Computed values

Cu7AuP8N16 (space group I-4) | B3LYP | magnetic moment: 0.00 μB/formula unit
Ti8NiCa3F40 (space group P1) | DFT (PBEsol) (remark: the magnetic order is undecided) | magnetic moment: 2.00 μB/formula unit
CuB2PS2 (space group I-4m2) | DFT (PBE) | magnetic moment: 0.00 μB/formula unit
Fe2SmB6 (space group Immm) | DFT (r2SCAN) (remark: 4f moments left out) | magnetic moment: 0.00 μB/formula unit
Bi2NiSiS6 (space group I4/mcm) | r2SCAN+rVV10 | magnetic moment: 0.00 μB/formula unit
Rh3Sn4 (space group I41/a) | DFT (r2SCAN) | magnetic moment: 0.00 μB/formula unit
CsNiO2 (space group Cmce) | PBE+U | magnetic moment: 0.00 μB/formula unit
lithium titanosilicate (space group P1) | DFT (r2SCAN) | magnetic moment: 0.00 μB/formula unit
strontium tellurite (space group Ama2) | BEEF-vdW | magnetic moment: 0.00 μB/formula unit
Re4Ca2SrBaO12 (space group P4_2mc) | hybrid DFT (HSE06) | magnetic moment: 0.00 μB/formula unit
KMnCrSe2 (space group Cccm) | DFT (r2SCAN) | magnetic moment: 0.00 μB/formula unit
NbAlCa2O6 (space group Fm-3m) | r2SCAN+rVV10 | magnetic moment: 0.00 μB/formula unit